First-principles data

[HSE06+D3] P₂TeSe₈ (C2/m, #12): density = 3.957 g/cm³, mean NN distance = 2.249 Å, a-axis length = 10.07 Å, cell parameter along the b axis = 11.32 Å, c-axis lattice parameter = 6.318 Å, conventional unit cell angle β = 107.0 degrees
[a learned potential] amorphous Si55Y37Mg8 oxide: density = 3.473 g/cm³, number density (ρ_N) = 73.311 atoms/nm³, cation coordination number (average) = 5.017
[r2SCAN] ScTi3Mn8 (Cm): density = 5.83 g/cm³
[r2SCAN+rVV10] Li₃MgBiSe (R3m, #160): density = 4.16 g/cm³, E_hull (compound itself excluded from the hull) = 52 meV per atom, E_coh per atom = 2.91 eV per atom
[r2SCAN] ZnSbP (P4₁2₁2, #92): density = 4.85 g/cm³, E_coh per atom = 2.59 eV per atom
[r2SCAN] ordered Sr₂MgSb₀.₅As₁.₅ (Cm, #8): density = 4.093 g/cm³, mean NN distance = 2.876 Å, a-axis length = 16.96 Å, cell parameter along the b axis = 4.506 Å, c-axis lattice parameter = 7.916 Å, conventional unit cell angle β = 90.63 degrees
[r2SCAN+rVV10] melt-quenched amorphous Al–Nb–O (19 at.% Al, 15 at.% Nb and 66 at.% O) (remark: a learned potential made the glass): density = 3.99 g/cm³
[r2SCAN] amorphous Fe70B25Ni5 (remark: a learned potential made the glass): density = 7.32 g/cm³
[r2SCAN] HfTiIrAl8 (I4/mmm): density = 5.837 g/cm³, mean NN distance = 2.674 Å, a-axis length = 5.818 Å, c-axis lattice parameter = 21.32 Å, average nearest-neighbor distance around Hf (CN = 12) = 2.873 Å, average nearest-neighbor distance around Ti (CN = 12) = 2.867 Å
[HSE06] Sr₄SbBiO (I4mm, #107): density = 5.270 g/cm³, mean NN distance = 2.882 Å, a-axis length = 4.986 Å, c-axis lattice parameter = 17.67 Å, avg. NN distance (Sr) = 2.720 Å
[r2SCAN] melt-quenched amorphous Fe₀.₆₂Si₀.₁₅P₀.₂₃ (remark: a learned potential made the glass): density = 6.498 g/cm³, mean coordination number (MCN) = 11.095, avg. bond length = 2.521 Å, formation energy = -0.136 eV per atom
[r2SCAN] MnPdGa₄ (P4₂/mmc, #131): density = 7.48 g/cm³, E_coh per atom = 3.40 eV per atom, D(E_F) = 0.316 per eV per atom
[r2SCAN] Mn₃Ni₃N₂ (C2, #5): density = 7.06 g/cm³, E_hull (compound itself excluded from the hull) = 247 meV per atom, E_coh per atom = 4.30 eV per atom, D(E_F) = 0.53 per eV per atom
[PBEsol] Co3OsGa (Cm): density = 12.67 g/cm³, mean NN distance = 2.454 Å, a-axis length = 7.996 Å, cell parameter along the b axis = 3.559 Å, c-axis lattice parameter = 5.648 Å, conventional unit cell angle β = 134.6 degrees
[HSE06] KCu₂VO₄ (I4̄2m, #121): density = 4.444 g/cm³, mean NN distance = 1.932 Å, a-axis length = 5.363 Å, c-axis lattice parameter = 7.305 Å, mean distance d_avg of the 4 nearest atoms from the Cu site = 2.122 Å
[r2SCAN] Zn4SiN4 (P31m): density = 5.54 g/cm³, E_hull (compound itself excluded from the hull) = 40 meV per atom, E_coh per atom = 3.71 eV per atom